monoclinic Cs2LaBiSe4 in P2/m, no. 10 by PET-OMat-S (machine-learned potential) -> minimum optical phonon frequency ω_min at the Γ point (imaginary modes negative) 26.05 cm-1
tetragonal Lu2CoGa8 in P4/mmm, no. 123 by r²SCAN -> Ga 4s electron count per atom (filled states) 1.0, DOS-weighted average of E − EF over occupied Ga 4s states -6.65 eV, Ga 4p electron count per atom (filled states) 2.0, DOS-weighted average of E − EF over occupied Ga 4p states -3.85 eV
tetragonal AuCuAg2 in P4/mmm, no. 123 by r²SCAN -> volume 15.9 Å³ per atom
TiSi4TaC6 in P3m1, +2.4% biaxial strain in the (10-10) plane by HSE -> calculated bandgap 0.00 eV
rhombohedral YSc2Cu9 in R-3m, no. 166 by r²SCAN -> average Bader volume of Y 15.1 Å3, average Bader volume of Sc 11.6 Å3, average Bader volume of Cu 15.2 Å3
SrNiAgGe2 in I-4m2 by r²SCAN -> interband contribution to ε2 at 3 eV 11, interband contribution to ε2 at 5 eV 6.9
SrBiS2F in P4/nmm by r2SCAN+rVV10 -> EFG Vzz (Sr) 3.41 ×10²¹ V/m², Sr-site field-gradient asymmetry parameter 0.00, size of the Sr NMR quadrupolar coupling CQ 25.2 MHz, frequency of the uppermost Sr NQR line 4.20 MHz, EFG Vzz (Bi) -62.2 ×10²¹ V/m², Bi-site field-gradient asymmetry parameter 0.00
tetragonal AgCuInGaTe4(101) surface in I-4, no. 82, Cu-terminated, with Te beneath, from the bulk band edges by r2SCAN+rVV10 -> surface EA 4.38 eV
RbLa4InTe4 in P-3m1, (0001) surface by r2SCAN+rVV10 -> specific surface energy 0.18 J m-2
monoclinic Nb2MnSi2 in C2/m, no. 12 by r²SCAN -> volume dependence of the magnetic moment, ∂ln m/∂ln V 2.24, B 181 GPa
rhombohedral Ra4GdMn3O12 in R-3m, no. 166 by HSE -> calculated bandgap 0.16 eV
triclinic C7H6ClNS in P-1, no. 2 by r2SCAN+rVV10 shifted to the HSE06 gap -> RI (long-wavelength limit) 1.94, high-frequency dielectric constant 3.75, RI at 589 nm 2.03, Δn(λ → ∞) 0.493, birefringence value (Δn) at λ = 589 nm 0.596, Abbe's number 12
monoclinic IrSbSe4 in C2/m, no. 12 by r2SCAN and r2SCAN+rVV10 -> highest polar LO phonon frequency 243 cm-1
orthorhombic YMoO3 in Pnma, no. 62 by r2SCAN+U -> Y root mean square displacement (1D RMSD) at 298 K 0.076 Å, Mo root mean square displacement (1D RMSD) at 298 K 0.058 Å, O root mean square displacement (1D RMSD) at 298 K 0.094 Å
Cs3AlP2 in P21/c by r2SCAN+rVV10 -> E_f -0.65 eV/atom
PbMnH2Cl8 in C2/m by r2SCAN+U+rVV10 -> splitting between the top valence band and the next same-spin band 0.00 eV